| crystal | space group | system | method | self-trapping energy [eV] | E_c − E_t [eV] | distortion energy E_dist [eV] |
|---|---|---|---|---|---|---|
| LiZn(CO3)(OH) | Pmn21 | self-trapped electron | r2SCAN meta-GGA | 0.53 | 3.08 | 2.55 |